Simulation summary

With HSE, we obtain for the Mo_Si defect in 4H-SiC (site 2a at 0 0 0) a ZPL energy for electron capture by the +1 charge state of 1.94 eV, a Franck–Condon shift for electron capture at charge +1 of 0.34 eV, an average phonon energy for electron capture in charge state +1 of 95 meV, a S (Huang–Rhys, lower bound) for e⁻ capture at q = +1 of 3.6, a classical barrier for nonradiative electron capture in the +1 charge state of 1.86 eV and a peak emission energy E_em for electron capture at charge +1 (if radiative) of 1.60 eV. With Boltzmann equation in r²SCAN, we obtain for BaCaSn (#62) a relative coherence contribution to the lattice thermal conductivity at room temperature (BTE, r2SCAN) of 4.59 %, a highest-to-lowest directional ratio of lattice thermal conductivity κ_l at room temperature obtained by solving the BTE with r2SCAN force constants of 1.19, a lowest directional κ_L at room temperature (r2SCAN, phonon BTE) of 1.50 W/(m K), a mean relative spectral width of the phonon modes at room temperature from Boltzmann transport theory at the r²SCAN level of 1.39 % and an average κ_L (r2SCAN, 300 K) of 1.6 W/(m K). Calculations on a vertical MoO3/BiOBr heterostructure of monolayers with r²SCAN+rVV10 yield a binding energy per unit area of 7.98 meV/Å^2 and an interlayer distance of 3.02 angstrom. Calculations on cubic double perovskite Sr2AlNbO6 with r²SCAN yield a d_NN(Al–O) of 1.91 angstrom, a d_NN(Nb–O) of 1.98 angstrom and a d_NN(Sr–O) of 2.75 angstrom. With r²SCAN with HSE06 band edges, we obtain for the Ga_i defect in Zn2GaPN4 (#82) (in equilibrium with the phases into which the crystal would decompose) an E_f(q = +2, E_F = E_VBM) of 2.60 eV, an E_f(q = +1, E_F = E_VBM) of 4.57 eV, an E_f(q = 0, E_F = E_VBM) of 7.93 eV and an E_f(q = -1, E_F = E_VBM) of 11.83 eV. Calculations on NaTcO4 (P21/c) with r²SCAN+rVV10 yield a density of 3.47 g/cm³, an E_compound − E_competing phases of 16 meV/atom and an energy of cohesion of 4.98 eV atom⁻¹. Calculations on electrons in ZnSn2F6 (P21/c) with HSE06 + spin-orbit coupling yield a Seebeck coefficient α for a doping density of 1e+18/cm³ at 600 K of -684 μV/K, a Seebeck coefficient α for a doping density of 1e+19/cm³ at 600 K of -486 μV/K, a Seebeck coefficient α for a doping density of 1e+20/cm³ at 600 K of -291 μV/K and a Seebeck coefficient α for a doping density of 1e+21/cm³ at 600 K of -116 μV/K. With r²SCAN, we obtain for BaMgZn2F8 (#2) a calculated bandgap energy of 5.1 eV. Calculations on NaHF2 (#58) (at 300 K) with r²SCAN yield a lattice thermal conductivity of 4.5 W/(m K), a lattice thermal conductivity without isotope scattering of 4.5 W/(m K), a lattice thermal conductivity at a grain size of 100 nm of 3.9 W/(m K) and a heat capacity at constant volume (C_v) of 2.59 MJ/(m³ K). Calculations on electron transport in Rb3VO(CO3)(O2)2 (#8) with HSE06 + spin-orbit coupling (remark: The electrons are so heavy that they may hop rather than move in bands, which the calculation assumes) yield a Seebeck coefficient α for a doping density of 1e+18/cm³ at 600 K of -760 μV/K, a Seebeck coefficient α for a doping density of 1e+19/cm³ at 600 K of -562 μV/K, a Seebeck coefficient α for a doping density of 1e+20/cm³ at 600 K of -363 μV/K and a Seebeck coefficient α for a doping density of 1e+21/cm³ at 600 K of -160 μV/K. Calculations on a (110)-oriented surface of NbRu5Si4 (#123) (6.2 Å film) with r²SCAN yield a nearest-neighbor distance averaged over all atoms of 2.506 angstrom, a film thickness (nucleus to nucleus) of 4.666 angstrom and a shortest interatomic contact of 2.457 angstrom. With r²SCAN + spin-orbit coupling, we obtain for electron transport in La2Mo2O9 (#1) (remark: The electrons are so heavy that they may hop rather than move in bands, which the calculation assumes) a Seebeck coefficient α for a doping density of 1e+18/cm³ at 900 K of -762 μV/K, a Seebeck coefficient α for a doping density of 1e+19/cm³ at 900 K of -564 μV/K, a Seebeck coefficient α for a doping density of 1e+20/cm³ at 900 K of -365 μV/K and a Seebeck coefficient α for a doping density of 1e+21/cm³ at 900 K of -162 μV/K.